Simulation summary

BaAg2SiS3Se (space group P1, #1) was studied in r2SCAN+SOC, where its E_f equals -1.05 eV atom⁻¹. Mo3Te5Se (space group R3, #146) was studied in rMS-RPBEl (remark: doubtful: it includes the strain energy of another functional's geometry), where its E_f equals -0.21 eV atom⁻¹. Within r²SCAN, KTe2O6 (space group C2/m, #12) is found to have an E_f of -1.29 eV atom⁻¹. LiCu2Bi7Sb2 (space group P3m1, #156) was studied in r2SCAN+rVV10, where its E_f equals -0.01 eV atom⁻¹.